Formula	Space group	Method	Volume of the unit cell [Å³]	Number of atoms in the cell
BaPb2MgO	P4/mmm	HSE06	136.0	5
A15 V3Co	-	r2SCAN	98.62	8